1. Fe₆Ga₂Al [C2/m]: r²SCAN + SOC spin magnetisation 1.57 T
2. Ni₆RhIr [P6̄m2]: r²SCAN + SOC spin magnetisation 0.89 T